[PBEsol] CaAu2Ge2 in I4/mmm, on the lattice of CaPd2Ge2: room-temperature resistivity = 15 uOhm cm
[PBEsol] rhombohedral titanium nitride in R3m, No. 160 (remark: doubtful): room-temperature resistivity = 37 uOhm cm; vs observed: TiN (Fm-3m): resistivity = 21.7 μΩ cm (bulk)
[r²SCAN] tetragonal HoB2C2 in P4/mbm, No. 127: room-temperature resistivity = 17 uOhm cm
[r²SCAN] orthorhombic Ta3MoSnP3 in Amm2, No. 38, lattice parameters set to Ta3MoAsP3 values: room-temperature resistivity = 98 uOhm cm
[r²SCAN] half-Heusler MgPtSb in F-43m: room-temperature resistivity = 12 uOhm cm
[PBEsol] tetragonal CoPd2Pt5 in I4/mmm, No. 139: room-temperature resistivity = 35 uOhm cm
[PBEsol + SOC] tetragonal BaSc2Sb2O in P4/mmm, No. 123: room-temperature resistivity = 51 uOhm cm
[PBEsol] orthorhombic TiNb2TaC4 in Pmmm, No. 47: room-temperature resistivity = 16 uOhm cm